intermetallic RaCd2Bi2 (P-3m1) | PET-MAD-S 1.6 (machine-learned potential) | volume of the unit cell: 181.8 Å³ | number of formula units Z: 1
nickel silicide Ni5Si3 (Cmmm) | MACE-MPA-0 (machine-learned potential) | volume of the unit cell: 175.8 Å³ | number of atoms in the cell: 16
thallium cadmium chloride Tl5Cd3Cl12 (P-62m) | r²SCAN+rVV10 | volume of the unit cell (Z = 1): 540.4 Å³
intermetallic Ru3PtPdNi7 (Fmmm) | r²SCAN | volume of the unit cell (Z = 8): 1156 Å³ | volume per atom: 12.04 Å³
MnGaIO6 (P-31c) | r²SCAN | volume of the unit cell (18 atoms): 204.8 Å³
barium titanium tin sulfide Ba4TiSn3S12 (I4mm) | SevenNet-l3i5 (machine-learned potential) | volume of the unit cell (Z = 2): 1102 Å³
RbClO4 (F-43m) | GGA-PBE | volume of the unit cell: 551.0 Å³ | number of atoms in the cell: 24 | volume per atom: 22.96 Å³
cesium rhodium selenide CsRhSe2 (P-3m1) | r²SCAN+D3(BJ)-ATM | volume of the unit cell: 101.8 Å³ | number of formula units Z: 1
β-LiAl (Fd-3m) | r²SCAN | volume of the unit cell: 254.9 Å³ | number of atoms in the cell: 16
Sr2ZnCuO4 (Amm2) | HISS | volume of the unit cell (Z = 2): 216.8 Å³ | volume per atom: 13.55 Å³
CuAlSi2P4 (I-42m) | r²SCAN+rVV10 | volume of the unit cell (Z = 2): 293.3 Å³
sodium silver thallium chloride Na2AgTlCl6 (R3) | HISS | volume of the unit cell (hexagonal axes, Z = 3): 759.8 Å³